Crystal & Space group & Method & Result \\
\hline
tetragonal O$_2$PbSTi & #123 & PBE & cell volume (Z = 1) 78.51 Å³; volume per atom 15.70 Å³ \\
orthorhombic BOTi$_3$ & #62 & PBEsol & conventional cell volume (20 atoms) 225.0 Å³; volume per atom 11.25 Å³ \\